{"compound": "HgCdSbBr", "space_group": "#51", "method": "HSE06", "computed smallest direct band-gap energy Eg,dir [eV]": 1.87, "computed Eg (with SOC) [eV]": 1.58}
{"compound": "C8H2O4Br4", "space_group": "#12", "method": "HSE06", "computed bandgap [eV]": 4.40}
{"compound": "Sr2Mg2Sb3", "space_group": "#12", "method": "r2SCAN+rVV10 shifted to the HSE06 gap", "n (λ = 589 nm, E at 60° to a)": 3.52, "n (E ∥ b, λ = 589 nm)": 3.44, "refractive index at 589 nm at 24° to the c axis": 3.49}
{"compound": "SrCaSiO4 (calcium strontium orthosilicate)", "space_group": "#11", "system": "Al dopant on a Si site, substitution level 1/4", "method": "revTPSS", "total magnetization of the cell [μ_B]": 1, "maximum local spin moment [μ_B]": 0.545}
{"compound": "ScKTe2", "space_group": "#160", "method": "mBEEF", "V/N [Å3/atom]": 36.5}
{"compound": "NiIr6Ga5", "space_group": "#71", "method": "r2SCAN + spin-orbit coupling", "MAE density [MJ/m³]": 0.70, "spin magnetization [T]": 0.11}
{"compound": "TiPtGe2", "space_group": "#26", "method": "PBEsol", "DOS within ~0.2 eV of EF [states/eV per atom]": 0.573}
{"compound": "AuGa2", "space_group": "#225", "method": "HSE06", "shear modulus (isotropic average) [GPa]": 19.6, "orientation-averaged Young's modulus [GPa]": 54.2, "isotropic Poisson's ratio": 0.380, "elastic stiffness constant C11 [GPa]": 91.9, "elastic stiffness constant C12 [GPa]": 66.8, "elastic stiffness constant C13 [GPa]": 66.8}
{"compound": "C7H13BF3N", "space_group": "#11", "method": "r2SCAN+rVV10", "ΔEf [eV/atom]": -0.64}
{"compound": "Ca2MgPt2", "space_group": "#71", "system": "(101) surface, top layer half a plane of Mg, then Ca", "method": "r²SCAN", "work function Φ [eV]": 2.99}
{"compound": "BaSrYNbO6", "space_group": "#2", "system": "p-type transport", "method": "HSE06 + spin-orbit coupling", "thermoelectric power (TEP) at 900 K with doping of 1e+18 per cubic centimetre [μV K⁻¹]": 878, "thermoelectric power (TEP) at 900 K with doping of 1e+19 per cubic centimetre [μV K⁻¹]": 680, "thermoelectric power (TEP) at 900 K with doping of 1e+20 per cubic centimetre [μV K⁻¹]": 482, "thermoelectric power (TEP) at 900 K with doping of 1e+21 per cubic centimetre [μV K⁻¹]": 284}
{"compound": "NiRuIn2", "space_group": "#123", "method": "r²SCAN", "In 5p PDOS per atom integrated over occupied states": 2.1, "occupied In 5p band center relative to the Fermi level [eV]": -4.20}